Calculated properties

MgLa3Y2 (P4/mmm), -1.5% uniaxial strain along [110] | PBEsol | lowest optical phonon frequency at Γ (imaginary shown as negative): 49.38 1/cm
scandium(III) selenide (R-3) | r²SCAN | elastic constant C11: 103 GPa | elastic constant C12: 30.2 GPa | elastic constant C13: 31.9 GPa | elastic constant C33: 94.6 GPa | elastic constant C44: 32.7 GPa | elastic constant C14: -0.8 GPa
YMgRhSi2 (C2/m) | r²SCAN | ω_p: 3.00 eV | RMS Fermi velocity: 3.83 ×10⁵ m/s | ρλ: 24.6 ×10⁻¹⁶ Ω m² | lowest Drude plasma frequency: 1.83 eV | ω_p,max: 3.47 eV | product of bulk resistivity and mean free path (ρ_0λ) along the optimal axis: 17.7 ×10⁻¹⁶ Ω m²
Ba3Lu2O7 (I4/mmm), at 6 GPa | r²SCAN (remark: without LO-TO splitting) | maximum zone-center phonon frequency (no LO-TO splitting): 589 1/cm
CaBi2Te4 (R-3m) | r²SCAN+rVV10 | mass density: 6.67 g/cm^3 | formation energy ΔE_cp relative to the most competing phases: 23 meV/atom | energy of cohesion: 3.19 eV per atom
CaCu3S3 (R-3) | r²SCAN | ε_2^inter(0.5 eV): 20 | ε_2^inter(0.75 eV): 6.5 | ε_2^inter(1 eV): 2.5 | ε_2^inter(1.25 eV): 0.34 | ε_2^inter(1.5 eV): 0.15 | ε_2^inter(2 eV): 1.1
Mg4AuBi (Pmc21) | r²SCAN | nearest-neighbour Mg–Au distance: 2.66 Å | nearest-neighbour Mg–Bi distance: 2.98 Å
corundum (aluminum oxide), zirconium–zirconium defect pair (Zr_Al–Zr_Al) | r²SCAN | binding energy of the complex for (Zr_Al-Zr_Al)^•• from Zr_Al^• + Zr_Al^• (energy released on pairing): -0.29 eV | binding energy of the complex for (Zr_Al-Zr_Al)^• from Zr_Al^× + Zr_Al^• (energy released on pairing): 1.04 eV | binding energy of the complex for (Zr_Al-Zr_Al)^× from Zr_Al^× + Zr_Al^× (energy released on pairing): 1.67 eV | binding energy of the complex for (Zr_Al-Zr_Al)′ from Zr_Al′ + Zr_Al^× (energy released on pairing): 2.45 eV | binding energy of the complex for (Zr_Al-Zr_Al)′′ from Zr_Al′ + Zr_Al′ (energy released on pairing): 2.06 eV
YNbGa (P4/nmm) | r²SCAN | ε_2^inter(0.5 eV): 34 | ε_2^inter(0.75 eV): 24 | ε_2^inter(1 eV): 24 | ε_2^inter(1.25 eV): 33 | ε_2^inter(1.5 eV): 30 | ε_2^inter(2 eV): 18
rubidium lithium molybdate (Cc) | r²SCAN | electron effective mass along a direction 6° from the reciprocal axis c*: 6.0 m_0 | effective electron mass in the b direction: 15 m_0 | m_e* (6° from [100]): 16 m_0
SrMgZnGa2 (I-4m2), at 2 GPa | PET-OMat-S (machine-learned potential) | lowest optical phonon frequency at Γ (imaginary shown as negative): 88.66 1/cm
LiMoP2O7 (P21) | r²SCAN+U | calculated bandgap: 4.26 eV